Calculations on ScAgCuIn (F-43m, cubic) with AM05 yield a cell volume (Z = 4) of 277.3 Å³.
With PET-OMat-S (machine-learned potential), we obtain for In2BiSe (R-3m) a unit cell volume (hexagonal axes, 12 atoms) of 345.3 Å³.
With r2SCAN meta-GGA, we obtain for Mg<sub>5</sub>Pd<sub>6</sub>Bi (Cmmm, orthorhombic) a cell volume (Z = 2) of 398.6 Å³.
With PET-OMat-S+D3(BJ) (machine-learned potential), we obtain for CsSrCl<sub>3</sub> (P1, triclinic) a cell volume (Z = 1) of 180.9 Å³.
Calculations on Li<sub>3</sub>BaZn (R-3m, rhombohedral) with r2SCAN meta-GGA yield a unit cell volume (hexagonal axes) of 811.8 Å³, a number of formula units Z of 6 and a volume per atom of 27.06 Å³.
With HSE06+D3(BJ), we obtain for Si<sub>4</sub>TeS<sub>7</sub> (P1, triclinic) a unit cell volume of 294.7 Å³ and a number of formula units Z of 1.
Calculations on InAl2GaP3Sb (Pm) with HSE06 hybrid DFT yield a unit cell volume of 189.7 Å³ and a number of atoms in the cell of 8.
Calculations on SrCdNi<sub>4</sub>O<sub>8</sub> (Imm2, orthorhombic) with PBE+U yield a unit cell volume of 371.6 Å³ and a number of formula units Z of 2.
With DFT-LDA, we obtain for ordered Zr<sub>0.25</sub>Ti<sub>0.75</sub>Si (Pmm2, orthorhombic) (remark: doubtful: it relaxed to a cell whose proportions differ from the given one's by over 8%) a unit cell volume (8 atoms) of 117.7 Å³.
With r2SCANh, we obtain for LiLuZnWO<sub>6</sub> (P2<sub>1</sub>, monoclinic) a cell volume (Z = 2) of 220.0 Å³ and a volume per atom of 11.00 Å³.
With r2SCAN+rVV10, we obtain for BOS (P1, triclinic) a unit cell volume of 88.08 Å³ and a number of formula units Z of 2.
With PBE+D3(BJ), we obtain for trigonal ReMo3S4Se4 (P3m1) a cell volume V (Z = 1) of 218.9 Å³.
With r2SCAN meta-GGA, we obtain for SrNi<sub>2</sub>Ga<sub>2</sub> (I4/mmm, tetragonal) a unit cell volume of 181.7 Å³ and a number of atoms in the cell of 10.
Calculations on MoPt<sub>3</sub> (Pm-3m, cubic) with HSE12s yield a volume of the conventional unit cell (Z = 1) of 61.02 Å³ and a volume per atom of 15.25 Å³.
Calculations on Ga2F3 (C2/m) with DFT (PBEsol) yield a unit cell volume of 284.1 Å³ and a number of atoms in the cell of 20.
With DFT (PBE), we obtain for Al3PAs2 (I-4m2) a unit cell volume of 274.1 Å³ and a number of formula units Z of 2.
Calculations on VNbC2 (P-6m2) with MACE-MPA-0 (machine-learned potential) yield a cell volume V (8 atoms) of 83.55 Å³.
Calculations on CaRuRhGe2 (I-4m2) with r2SCAN meta-GGA yield a unit-cell volume of 179.7 Å³ and a number of formula units Z of 2.
Calculations on Mo<sub>2</sub>CoS<sub>4</sub> (C2/m, monoclinic) with PET-OMAD-S (machine-learned potential) yield a unit-cell volume (Z = 2) of 203.7 Å³.
With PW91, we obtain for TaMo<sub>5</sub> (P2/m, monoclinic) a unit-cell volume of 97.30 Å³ and a number of formula units Z of 1.
Calculations on Li<sub>2</sub>HF (Pmc2<sub>1</sub>, orthorhombic) with r2SCAN meta-GGA yield a volume of the conventional unit cell (8 atoms) of 79.76 Å³.
Calculations on TiNbCo4 (Pmma) with DFT (PBEsol) yield a unit cell volume (12 atoms) of 143.3 Å³.
Calculations on Sn<sub>2</sub>GeTeSe<sub>3</sub> (P1, triclinic) with PET-OMat-S (machine-learned potential) yield a conventional cell volume of 195.1 Å³, a number of formula units Z of 1 and a volume per atom of 27.88 Å³.
With vdW-DF2, we obtain for Ta7Co (I4/mmm) a cell volume (Z = 2) of 293.3 Å³.
With r2SCAN+D4, we obtain for PtGa2V2Te7 (R3m) a volume of the conventional unit cell (hexagonal axes) of 994.7 Å³, a number of atoms in the cell of 36 and a volume per atom of 27.63 Å³.
Calculations on Ga3AlSbAs3 (P3m1) with optB88-vdW yield a unit cell volume (8 atoms) of 204.3 Å³.
With DFT (PBEsol), we obtain for V3Ni2Si (Fd-3m) a unit cell volume (96 atoms) of 1162 Å³.
Calculations on Bi<sub>2</sub>MgO<sub>6</sub> (P4<sub>2</sub>/mnm, tetragonal) with r2SCAN meta-GGA yield a cell volume (Z = 2) of 229.0 Å³ and a volume per atom of 12.72 Å³.
Calculations on tetragonal PtO with DFT (PBEsol) (remark: doubtful: two programs disagree under PBEsol) yield a unit-cell volume (4 atoms) of 50.71 Å³ and a volume per atom of 12.68 Å³.
Calculations on Co7O12 (R-3) with r2SCAN+rVV10 yield a conventional cell volume (hexagonal axes) of 474.8 Å³ and a number of atoms in the cell of 57.
With rev-vdW-DF2, we obtain for PtSnSe3 (C2/m) a unit cell volume of 536.2 Å³ and a number of atoms in the cell of 20.
Calculations on MgO (Fm-3m, cubic) with HSE06 hybrid DFT yield a unit cell volume (Z = 4) of 74.04 Å³ and a volume per atom of 9.255 Å³.